monoclinic LaTa₃O₉ [C2/m], n-type carriers by r2SCAN + spin-orbit coupling -> thermopower at 600 K for a doping level of 1e+18 cm⁻³ -604 μV/K, thermopower at 600 K for a doping level of 1e+19 cm⁻³ -406 μV/K, thermopower at 600 K for a doping level of 1e+20 cm⁻³ -215 μV/K, thermopower at 600 K for a doping level of 1e+21 cm⁻³ -55 μV/K
triclinic InPO₄·H₂O [P1̄], hole carriers by HSE06 + spin-orbit coupling (remark: The holes are so heavy that they may hop rather than move in bands, which the calculation assumes) -> thermopower at room temperature for a doping level of 1e+18 cm⁻³ 728 μV/K, thermopower at room temperature for a doping level of 1e+19 cm⁻³ 530 μV/K, thermopower at room temperature for a doping level of 1e+20 cm⁻³ 334 μV/K, thermopower at room temperature for a doping level of 1e+21 cm⁻³ 150 μV/K